## half-Heusler PdLuSb [F4̄3m, No. 216], (210) face
r²SCAN+rVV10 results
surface energy: 1.5 J m-2

## PdPtSi₂ [Pmn2₁, No. 31], (100) face, 7.1 Å thick film
PET-OMat-S (machine-learned potential) results
surface energy: 1.3 J m-2

## FeTeS [Pmn2₁, No. 31], (100) face, 7.2 Å thick film
revTPSS results
remark: doubtful: it includes the strain energy of another functional's geometry
surface energy: 1.2 J m-2

## Tc₃UC [Pm3̄m, No. 221], (110) face
PBEsol results
surface energy: 2.8 J m-2

## Os₂NbZr [Fm3̄m, No. 225], (111) face
r2SCAN results
surface energy: 2.4 J m-2

## vacancy-ordered double perovskite Cs2WCl6 [Fm-3m], (111) surface, 12.2 Å film
PBE results
surface energy: 0.1 J m-2

## Al₄FePr₂Si₂ [I4/mmm, No. 139], (001) face
r2SCAN results
surface energy: 0.8 J m-2

## ordered NbAs₀.₅P₀.₅ [Pc, No. 7], (010) face, 14.5 Å thick film
PBE results
surface energy: 1.9 J m-2